Computed values

monoclinic BiTiOsO6 (space group P21, no. 4), transition: Néel by HSE06 fit to orders → Weiss temperature θ from exchange constants fitted to HSE06 spin-configuration energies -293 K